Calculated properties

In6C3Te2S (Cm) | revPBE+D3(BJ) | volume of the conventional unit cell (24 atoms): 560.8 Å³
MgLiCl₃ (R3, #146) | r²SCAN+rVV10 | volume of the unit cell (hexagonal axes, Z = 6): 600.0 Å³ | volume per atom: 20.00 Å³
magnesium silicide (Fm-3m, #225) | r²SCAN+rVV10 | unit-cell volume (Z = 4): 252.3 Å³ | volume per atom: 21.02 Å³
N₂H₈ThW₆S₂₀Br₁₄ (R-3, #148) | HSE06+D3 | cell volume V (hexagonal axes, 153 atoms): 3521 Å³ | volume per atom: 23.01 Å³
AlAu₆Ti (C2/m, #12) | r2SCAN | volume of the unit cell: 269.1 Å³ | number of atoms in the cell: 16
ZnCdO₂ (P-4m2, #115) | PBEsol | conventional cell volume: 111.2 Å³ | number of formula units Z: 2 | volume per atom: 13.90 Å³
B20 MnSi (P213) | HSE06 (remark: doubtful) | cell volume V (Z = 4): 100.7 Å³
SnAlV₆ (Pm-3, #200) | HISS | unit-cell volume: 111.2 Å³ | number of atoms in the cell: 8
Li₅NCl₂ (R-3m, #166) | rev-vdW-DF2 | volume of the unit cell (hexagonal axes, Z = 3): 324.7 Å³ | volume per atom: 13.53 Å³
zirconium disilicide (Cmcm, #63) | r2SCAN | cell volume V (Z = 4): 201.0 Å³
CdCu₄Th (F-43m, #216) | r2SCAN | unit-cell volume: 388.3 Å³ | number of atoms in the cell: 24
ZnZrMg (P4/nmm, #129) | HISS | cell volume V: 118.8 Å³ | number of atoms in the cell: 6
BaAuSi2Ge (I4mm) | SevenNet-0 (machine-learned potential) | cell volume V: 220.1 Å³ | number of formula units Z: 2
TiBr2 (P-3m1) | PBE+D3(BJ) | unit cell volume (Z = 1): 67.83 Å³
hexagonal lanthanum oxide (P-3m1, #164) | B3LYP | volume of the unit cell (Z = 1): 84.70 Å³ | volume per atom: 16.94 Å³
Mo₅Ti₃ (Imm2, #44) | r2SCAN | conventional cell volume (Z = 2): 252.7 Å³